First-principles data

Crystal	Symmetry	Theory	Result
Co2Ni3P3	I4/mmm	r2SCAN	cell volume (Z = 4) 394.9 Å³
L21 ScPd$_2$In	-	PET-OMAD-S (machine-learned potential)	cell volume 272.4 Å³; number of atoms in the cell 16